Calculated properties

When monoclinic N2O3Zr3 (Cm) is calculated with r²SCAN, the electron Fröhlich coupling constant is 2.26, the electron polaron binding energy is 196 meV, the hole Fröhlich coupling constant is 2.32, the polaron binding energy for holes is 203 meV and the effective longitudinal optical phonon frequency is 85 meV.

When SrZn2P2 (P-3m1) is calculated with r²SCAN, the electron Fröhlich coupling constant is 0.616, the electron polaron binding energy is 23 meV, the electron polaron effective mass is 0.39 mₑ, the hole Fröhlich coupling constant is 0.536, the polaron binding energy for holes is 20 meV and the hole effective mass including the polaron correction is 0.40 mₑ.

When huttonite (O4SiTh) is calculated with r²SCAN, the electron Fröhlich coupling constant is 9.11, the hole Fröhlich coupling constant is 5.14, the polaron binding energy for holes is 342 meV and the effective longitudinal optical phonon frequency is 62 meV.

When triclinic Lu4O12Zr3 (P-1) is calculated with r²SCAN, the electron Fröhlich coupling constant is 3.68, the electron polaron binding energy is 274 meV, the electron polaron effective mass is 5.0 mₑ and the effective longitudinal optical phonon frequency is 71 meV.

When tetragonal BrCsF (I4/mmm) is calculated with r²SCAN+rVV10 and r²SCAN, the electron Fröhlich coupling constant is 6.84 and the effective longitudinal optical phonon frequency is 28 meV.

We ran r²SCAN on monoclinic Ba3Mg2O14Si4Sr (Cm) and found that its electron Fröhlich coupling constant is 2.68, its electron polaron binding energy is 146 meV, its electron polaron effective mass is 0.82 mₑ, its hole Fröhlich coupling constant is 11.1 and its effective longitudinal optical phonon frequency is 53 meV.

When triclinic Ba4N4Zr (P-1) is calculated with r²SCAN, the electron Fröhlich coupling constant is 2.10, the electron polaron binding energy is 86 meV, the hole Fröhlich coupling constant is 2.45, the polaron binding energy for holes is 99 meV, the hole effective mass including the polaron correction is 2.0 mₑ and the effective longitudinal optical phonon frequency is 39 meV.

When rhombohedral ordered Mg0.2Cd0.8Te (R3m) is calculated with r²SCAN+rVV10 and r²SCAN, the electron Fröhlich coupling constant is 0.353, the electron polaron binding energy is 7.9 meV, the electron polaron effective mass is 0.12 mₑ, the hole Fröhlich coupling constant is 0.840, the polaron binding energy for holes is 19 meV and the effective longitudinal optical phonon frequency is 22 meV.

We ran r²SCAN on tetragonal O4SnTi (I41md) and found that its electron Fröhlich coupling constant is 2.62, its electron polaron binding energy is 202 meV, its electron polaron effective mass is 1.9 mₑ, its hole Fröhlich coupling constant is 3.22, its polaron binding energy for holes is 251 meV and its hole effective mass including the polaron correction is 3.6 mₑ.

We ran r²SCAN on monoclinic BaO8PdS2 (C2/m) and found that its electron Fröhlich coupling constant is 12.2, its hole Fröhlich coupling constant is 13.1 and its effective longitudinal optical phonon frequency is 38 meV.

We ran r²SCAN on chalcopyrite AgAlS2 (I-42d) and found that its electron Fröhlich coupling constant is 0.527, its electron polaron binding energy is 23 meV, its electron polaron effective mass is 0.27 mₑ and its effective longitudinal optical phonon frequency is 44 meV.

We ran r²SCAN on PbGa2O4 (Ama2) and found that its electron Fröhlich coupling constant is 4.66, its electron polaron binding energy is 185 meV and its effective longitudinal optical phonon frequency is 37 meV.

When CsTmS2 (R-3m) is calculated with r²SCAN+rVV10 and r²SCAN, the electron Fröhlich coupling constant is 1.79, the electron polaron binding energy is 61 meV, the electron polaron effective mass is 0.66 mₑ, the hole Fröhlich coupling constant is 2.33, the polaron binding energy for holes is 79 meV and the hole effective mass including the polaron correction is 1.4 mₑ.

We ran r²SCAN on monoclinic O7SrV2Zn (P21/c) and found that its electron Fröhlich coupling constant is 4.77, its electron polaron binding energy is 279 meV, its electron polaron effective mass is 12 mₑ, its hole Fröhlich coupling constant is 7.05 and its effective longitudinal optical phonon frequency is 54 meV.

When LT-Mo2O8Zr is calculated with r²SCAN, the electron Fröhlich coupling constant is 3.02, the electron polaron binding energy is 212 meV, the electron polaron effective mass is 1.8 mₑ, the hole Fröhlich coupling constant is 5.62 and the effective longitudinal optical phonon frequency is 68 meV.

When Hg2Mo2O7 (P-1) is calculated with r²SCAN, the electron Fröhlich coupling constant is 2.39, the electron polaron binding energy is 118 meV, the electron polaron effective mass is 1.7 mₑ, the hole Fröhlich coupling constant is 3.14 and the polaron binding energy for holes is 168 meV.

When orthorhombic Ba5OP2S (Cmc21) is calculated with r²SCAN+rVV10 and r²SCAN, the electron Fröhlich coupling constant is 1.60, the electron polaron binding energy is 44 meV, the electron polaron effective mass is 0.50 mₑ, the hole Fröhlich coupling constant is 1.82, the polaron binding energy for holes is 50 meV and the hole effective mass including the polaron correction is 0.65 mₑ.